Computed values

BaSi–ZnTe(001) interface by r2SCAN => specific interfacial energy -1.44 J/m2